KS$_{6}$Br (P-1, triclinic)
functional: r2SCAN+rVV10
hole density of states mass: 3.2 m_e
effective density of valence states at 300 K: 1.5e+20 per cm³
distance to the next valence band: 0.05 eV

KTl$_{2}$NbO$_{4}$ (Pmn2$_{1}$, orthorhombic)
functional: r2SCAN+rVV10
hole density of states mass: 4.1 m_e
effective density of valence states at 300 K: 2.1e+20 per cm³
distance to the next valence band: 0.53 eV

TlMnBr$_{6}$ (C2/m, monoclinic)
functional: r2SCAN+U+rVV10
hole density of states mass: 4.5 m_e
effective density of valence states at 300 K: 2.4e+20 per cm³
distance to the next valence band of its spin: 0.01 eV

SbOF3 (P21/c)
functional: r2SCAN+rVV10
hole density of states mass: 26 m_e
effective density of valence states at 300 K: 3.3e+21 per cm³
distance to the next valence band: 0.00 eV

YB$_{12}$H$_{12}$ (C2/c, monoclinic)
functional: DFT (r2SCAN)
hole density of states mass: 9.0 m_e
effective density of valence states at 300 K: 6.8e+20 per cm³

AgTeBr (P2$_{1}$/m, monoclinic)
functional: r2SCAN+rVV10
hole density of states mass: 0.78 m_e
effective density of valence states at 300 K: 1.7e+19 per cm³
distance to the next valence band: 1.04 eV

GeVTe$_{4}$ (Cmc2$_{1}$, orthorhombic)
functional: r2SCAN+rVV10
hole density of states mass: 1.6 m_e
effective density of valence states at 300 K: 5e+19 per cm³
distance to the next valence band of its spin: 0.01 eV

YSbSe$_{3}$ (P2$_{1}$/m, monoclinic)
functional: r2SCAN+rVV10
hole density of states mass: 0.99 m_e
effective density of valence states at 300 K: 2.5e+19 per cm³
distance to the next valence band: 0.36 eV

VO(PO$_{4}$) (C2/m, monoclinic)
functional: r2SCAN+rVV10
hole density of states mass: 2.8 m_e
effective density of valence states at 300 K: 1.2e+20 per cm³
distance to the next valence band: 0.23 eV

MgHSe (C2/m, monoclinic)
functional: r2SCAN+rVV10
hole density of states mass: 6.6 m_e
effective density of valence states at 300 K: 4.2e+20 per cm³
distance to the next valence band: 0.28 eV

InTaOBr$_{2}$Cl$_{2}$ (C2, monoclinic)
functional: r2SCAN+rVV10
hole density of states mass: 2.6 m_e
effective density of valence states at 300 K: 1.1e+20 per cm³
distance to the next valence band: 0.81 eV

C4H5AgN4O3 (No. 4)
functional: r2SCAN+rVV10
hole density of states mass: 3.7 m_e
effective density of valence states at 300 K: 1.8e+20 per cm³
distance to the next valence band: 0.00 eV

C6H6NNaO3S (P21/c)
functional: r2SCAN+rVV10
hole density of states mass: 10 m_e
effective density of valence states at 300 K: 8.4e+20 per cm³
distance to the next valence band: 0.00 eV

LuCl$_{3}$ (C2/m, monoclinic)
functional: r2SCAN+rVV10
hole density of states mass: 2.6 m_e
effective density of valence states at 300 K: 1.1e+20 per cm³
distance to the next valence band: 0.14 eV

GaOF (Pmmn, orthorhombic)
functional: r2SCAN+rVV10
hole density of states mass: 4.4 m_e
effective density of valence states at 300 K: 2.3e+20 per cm³
distance to the next valence band: 0.84 eV